First-principles data

[DFT-r2SCAN] columbite-type tin dioxide: rms vibrational amplitude of Sn in the a direction at 298 K = 0.056 angstrom, square root of the b-axis mean-square displacement of Sn at 298 K = 0.055 angstrom, 298 K rms displacement ⟨u_c²⟩^(1/2) of tin atoms = 0.052 angstrom, rms vibrational amplitude of O in the a direction at 298 K = 0.075 angstrom, square root of the b-axis mean-square displacement of O at 298 K = 0.072 angstrom, 298 K rms displacement ⟨u_c²⟩^(1/2) of oxygen atoms = 0.068 angstrom
[DFT-HSE06] monoclinic CsCrCl3 (cesium chromium trichloride) (space group C2/c, No. 15): maximum absolute site-projected moment within Cr spheres = 3.43 μB; vs observed: CsCrCl3 (phase not stated): ordered moment = 3.2 μB (for Cr, neutron diffraction)
[MACE-MPA-0 (machine-learned potential)] trigonal Ti3W3C4 (space group P3m1, No. 156): heat of formation = -0.22 eV per atom
[r²SCAN with spin–orbit coupling] monoclinic Sr3Zn2P4 (space group C2/m, No. 12) (remark: The undoped crystal's own electrons and holes change the coefficient by 10 μV/K or more up to 10²⁰ per cm³ at 300 K, up to 10²⁰ at 600 K and up to 10²⁰ at 900 K, and the second set's often at heavier doping and lower temperature too. Those values, of which some even have their sign reversed, hang on the overlap, and on giving electrons and holes the same relaxation time. r2SCAN can close a real gap. HSE06 gives these bands a gap of 0.26 eV): intrinsic Seebeck coefficient at 300 K = -5 uV/K, intrinsic Seebeck coefficient at 600 K = -4 uV/K, intrinsic Seebeck coefficient at 900 K = -6 uV/K
[DFT-r2SCAN] monoclinic AgBiSn2S4 (space group P2/m, No. 10): imaginary part of the interband dielectric function at 0.5 eV = 5.5, imaginary part of the interband dielectric function at 0.75 eV = 9.8, imaginary part of the interband dielectric function at 1 eV = 14, imaginary part of the interband dielectric function at 1.25 eV = 21, imaginary part of the interband dielectric function at 1.5 eV = 23, imaginary part of the interband dielectric function at 2 eV = 26
[MACE-MPA-0 (machine-learned potential)] tetragonal Ti2Ir4Ni2B (space group I4/mmm, No. 139): elastic modulus C44 = 80.57 GPa, polycrystalline Poisson's ratio ν (Hill average) = 0.321, longitudinal acoustic velocity (polycrystalline average) = 5.409 km/s, isotropic aggregate V_S = 2.775 km/s, θ_D from the mean sound velocity = 392.1 K
[DFT-HSE06] NaYZnSe3 (space group P21/m): calculated direct gap E_g^dir = 2.82 eV, calculated band-gap energy (incl. SOC) = 2.71 eV, calculated smallest same-k valence-to-conduction gap with SOC = 2.71 eV
[r²SCAN+rVV10 shifted to the HSE06 gap] monoclinic RbAgZrSe2S (space group P21/m, No. 11): calculated optical absorption onset relative to E_g = 0.90 eV, photon energy at which the direct absorption coefficient reaches 10 μm⁻¹ = 2.54 eV, α_dir(589 nm) = 1.7 per μm, ideal solar cell efficiency for a 0.5 μm thick absorber with direct absorption only = 16.4 %